At the WC level, FeCo₂Ni (space group P4/mmm) shows a total spin moment per formula unit of 6.48 μB.
At the r2SCAN level, α-zinc sulfate shows a total spin moment per formula unit of 0.00 μB.